HSE predicts that InLaSe2 (#166) has a cell volume V (hexagonal axes) of 383.2 Å³, a number of atoms in the cell of 12 and a volume per atom of 31.93 Å³. PET-OMat-S (machine-learned potential) predicts that TiRh2Au6 (Immm) has a cell volume (Z = 2) of 301.0 Å³. r²SCAN predicts that IrPdBa2O6 (#87) has a unit cell volume of 283.0 Å³ and a number of formula units Z of 2. r²SCAN predicts that Ti5Pt3 (P-4m2) has a unit cell volume (8 atoms) of 124.9 Å³. revTPSS gives TaGe2Sb (#160) a unit-cell volume (hexagonal axes, 12 atoms) of 241.9 Å³. GGA-PBE predicts that USi3 (#221) has a unit cell volume of 65.08 Å³, a number of atoms in the cell of 4 and a volume per atom of 16.27 Å³. Stillinger-Weber (force field) predicts that Zn5Cd2S4Se3 (#160) has a unit cell volume (hexagonal axes) of 942.1 Å³, a number of atoms in the cell of 42 and a volume per atom of 22.43 Å³. SevenNet-0 (machine-learned potential) predicts that hcp Sn (P63/mmc) has a cell volume V of 55.94 Å³, a number of atoms in the cell of 2 and a volume per atom of 27.97 Å³. PET-MAD-S 1.6 (machine-learned potential) gives CuMgTe2 (#38) a cell volume V (8 atoms) of 203.3 Å³. GGA-PBE predicts that Mn2NiNaO6 (#8) has a unit cell volume of 245.8 Å³, a number of formula units Z of 2 and a volume per atom of 12.29 Å³. r2SCAN-L predicts that Pb2AlLiO6 (#146) has a cell volume V (hexagonal axes) of 345.5 Å³, a number of atoms in the cell of 30 and a volume per atom of 11.52 Å³. r2SCAN+U gives FeNiCa2O6 (#148) a cell volume V (hexagonal axes, 30 atoms) of 312.6 Å³. r²SCAN gives BeTi2B3 (#191) a unit cell volume of 109.0 Å³, a number of formula units Z of 2 and a volume per atom of 9.080 Å³. HSE predicts that BeAg2SiTe4 (#121) has a cell volume V of 451.5 Å³ and a number of atoms in the cell of 16. PET-OMat-S+D3(BJ) (machine-learned potential) predicts that AlGa4As5 (#82) has a conventional cell volume of 458.4 Å³, a number of formula units Z of 2 and a volume per atom of 22.92 Å³. r2SCAN+rVV10 gives MnCoS2 (#115) a unit-cell volume of 75.52 Å³ and a number of atoms in the cell of 4.